First-principles data

When Rb$_{2}$SnTe$_{5}$ (I4/mcm) is calculated with r2SCAN, the total magnetic moment is 0.00 μB/formula unit.

We ran PBEsol on Cu3In2FeS6 (C2) (remark: not the ground state) and found that its net moment is 4.15 μB/formula unit.

We ran r2SCAN on LuNaO$_{6}$Si$_{2}$ (C2/c) and found that its magnetic moment is 0.00 μB per formula unit.

When Fe$_{2}$MgO$_{3}$ (Immm) is calculated with vdW-DF-cx (remark: another spin order may be lower), the magnetic moment per formula unit is 8.00 μB.

We ran r2SCAN on Co$_{4}$NiTa (F$\bar{4}$3m) (remark: another spin order may be lower) and found that its magnetic moment is 6.26 μB per formula unit.

We ran rVV10 on Ge$_{2}$MnSeTe$_{2}$ (P3m1) (remark: not the ground state) and found that its magnetic moment is 5.00 μB/formula unit.

We ran r2SCAN on Al$_{2}$O$_{9}$Ti$_{3}$ (C2/c) and found that its total magnetic moment per formula unit is 0.00 μB.

We ran r2SCAN on hexagonal Mn$_{5}$Si$_{3}$ (P6$_{3}$/mcm) and found that its total spin moment is 14.02 μB per formula unit.